We ran r²SCAN on AgCuNiSn (space group Pmm2, No. 25) (remark: doubtful: it relaxed to a cell whose proportions differ from the given one's by over 8%) and found that its unit cell volume is 120.7 Å³ and its number of formula units Z is 2. When AgCu2AuSn2 (space group I4mm, No. 107) is calculated with GGA-PBE, the unit cell volume (Z = 2) is 226.3 Å³ and the volume per atom is 18.86 Å³. We ran HSE on C2Si3 (space group Cm, No. 8) and found that its unit-cell volume is 233.3 Å³ and its number of formula units Z is 4. We ran GGA-PBEsol on bct In and found that its volume of the conventional unit cell is 51.13 Å³ and its number of atoms in the cell is 2. When TaMoAs2I2 (space group Cm) is calculated with PBE+D3(BJ), the unit cell volume (Z = 2) is 268.5 Å³. When ScSi3 (space group Pmma, No. 51) is calculated with r²SCAN, the cell volume is 610.6 Å³ and the number of formula units Z is 8. We ran MACE-MPA-0 (machine-learned potential) on Ca3Al2O6 (space group I4/mmm, No. 139) and found that its volume of the conventional unit cell is 261.0 Å³ and its number of formula units Z is 2. When wurtzite AlN is calculated with r2SCAN+rVV10, the unit cell volume is 41.48 Å³ and the number of atoms in the cell is 4. When Ru2Cu3PtAl6 (space group P4/mmm, No. 123) is calculated with r²SCAN, the conventional cell volume is 159.9 Å³ and the number of atoms in the cell is 12. We ran r²SCAN on perovskite PrScO3 and found that its unit-cell volume is 262.4 Å³ and its number of formula units Z is 4. When LaLuCu2Ni2 (space group P-3m1, No. 164) is calculated with GGA-PBEsol, the unit cell volume is 105.6 Å³ and the number of formula units Z is 1. When Y2SbAs (space group Fd-3m, No. 227) is calculated with r2SCAN+rVV10, the unit cell volume is 1722 Å³ and the number of formula units Z is 16. We ran GGA-PBEsol on Mg3Zr4N7 (space group Cmmm, No. 65) and found that its conventional cell volume is 633.4 Å³, its number of atoms in the cell is 56 and its volume per atom is 11.31 Å³. We ran CHGNet 0.3.0 (machine-learned potential) on MnP-type WP and found that its volume of the conventional unit cell (Z = 4) is 117.5 Å³. We ran MACE-MPA-0+D3(BJ) (machine-learned potential) on YGaO3 (space group R32, No. 155) and found that its unit cell volume (hexagonal axes, 30 atoms) is 367.6 Å³. We ran r²SCAN on TiMn (space group Pm-3m, No. 221) and found that its volume of the unit cell (Z = 1) is 27.72 Å³.